Calculated properties

With DFT-r2SCAN, we obtain for corundum-type diindium trisulfide a density of 4.85 g/cm³, an energy above competing phases of 21 meV/atom and a cohesive energy of 3.48 eV/atom. Experimentally, In2S3 (I41/amd) has a density of 4.63 g/cm³ and a cohesive energy of 3.45 eV per atom (heats of formation).
With DFT-r2SCAN, we obtain for cubic rubidium silicofluoride (Rb$_{2}$SiF$_{6}$) (Fm$\bar{3}$m) a density of 3.525 g/cm³, a mean distance to the nearest neighbour of 1.989 Å, a lattice constant a of 8.386 Å and a mean distance from the Si site to its 6 nearest neighbours of 1.702 Å. As measured, it has a density of 3.332 g/cm³ and a = 8.47 Å (J1_1 (K2PtCl6 type), diffraction).